DFT results

Crystal & Space group & Functional & Remark & Result \\
\hline
BiSe$_2$Ti & P$\bar{6}$m2 & LDA (VWN) & - & total magnetic moment per formula unit 0.21 μB \\
Pt3Ga2GeSi3 & Pmmn & DFT-r2SCAN & - & total magnetic moment 0.00 μB/formula unit \\
TlHg2MnCl8 & P-1 & r2SCAN+U+rVV10 & - & magnetic moment 0.00 μB/formula unit \\
MoVN2 & P4/mmm & DFT-PBEsol & doubtful & total magnetic moment 0.23 μB per formula unit \\
Co$_2$PdPtSi$_2$ & P4mm & DFT-r2SCAN & - & net moment 0.51 μB/formula unit \\
orthorhombic LNO327 & Cmcm & DFT-r2SCAN & - & total magnetic moment per formula unit 0.00 μB \\
Ga$_2$InLuO$_6$ & Pbca & DFT-r2SCAN & - & total spin moment 0.00 μB/formula unit \\
In$_2$O$_4$Sn & Fd$\bar{3}$m & DFT-r2SCAN & - & magnetic moment 0.00 μB per formula unit \\
AlGa$_3$O$_6$ & C2/c & DFT-r2SCAN & - & total magnetic moment 0.00 μB/formula unit \\
CuNi$_2$Si$_2$ & Cmcm & DFT-r2SCAN & - & M$_{tot}$ per f.u. 0.00 μ_B \\
Ba$_2$O$_4$V & I4/mmm & MS0 & other calculations of this phase find no net moment & magnetic moment 1.00 μB/formula unit \\
RhNi3Pd2 & P4/mmm & DFT-PBEsol & doubtful; another spin order may be lower & total magnetic moment 3.42 μB/formula unit \\
Mn2OS & P-4m2 & DFT-PBE & - & net magnetic moment 0.00 μB/formula unit \\
MgCdCu2O4 & R3m & TASK & another spin order may be lower & magnetic moment 2.00 μB per formula unit \\
MoPt2-type Pt$_2$V & - & B3LYP & in its own antiferromagnetic order & M$_{tot}$ per f.u. 0.00 μ_B \\
Pd5Cu10Sn3 & P4mm & DFT-r2SCAN & - & magnetic moment 0.00 μB per formula unit \\
MnNpO$_8$Y$_2$ & C2/m & DFT-r2SCAN & - & total magnetic moment 0.00 μB/formula unit \\
KSbO$_3$ (potassium metaantimonate) & R$\bar{3}$ & rev-vdW-DF2 & - & magnetic moment 0.00 μB/formula unit \\
AsCaPZn$_2$ & Pnma & DFT-r2SCAN & - & total spin moment per formula unit 0.00 μB \\
NiO$_{12}$P$_4$Zn & C2/c & r2SCAN+U & - & net moment per formula unit 0.00 μB \\
CdU & P4/mmm & DFT-PBEsol & another spin order may be lower & net magnetic moment 1.56 μB/formula unit \\
Mn2AgAuCu2Al2 & P-4m2 & SOGGA & another spin order may be lower & net moment per formula unit 7.25 μB \\
cubic perovskite potassium trifluoromanganate & Pm$\bar{3}$m & revPBE & in its own antiferromagnetic order & total spin moment 0.00 μB per formula unit \\
PuPt2Si2 & P4/nmm & DFT-r2SCAN & not the ground state & net magnetic moment 5.21 μB/formula unit \\
NbW$_7$ & Im$\bar{3}$m & DFT-r2SCAN & - & total magnetic moment 0.00 μB/formula unit \\
Cu$_2$MnSb & P4/mmm & DFT-r2SCAN & - & total magnetic moment per formula unit 0.00 μB \\
Fe$_8$NbTa$_3$ & R3m & DFT-r2SCAN & - & magnetic moment 16.99 μB/formula unit \\
Co$_5$Ge & Cmmm & DFT-r2SCAN & - & total magnetic moment 8.53 μB/formula unit \\
Mn$_3$Sn & Pm$\bar{3}$m & DFT-r2SCAN & - & total spin moment 4.26 μB/formula unit \\
tetragonal Cu2DySi2 & No. 139 & DFT-r2SCAN & 4f moments left out & net moment per formula unit 0.00 μB \\
Al$_2$KNaS$_4$ & I$\bar{4}$ & r2SCAN+rVV10 & - & magnetic moment 0.00 μB per formula unit \\
BeCd$_4$S$_5$ & I$\bar{4}$ & r2SCAN+rVV10 & - & magnetic moment per formula unit 0.00 μB \\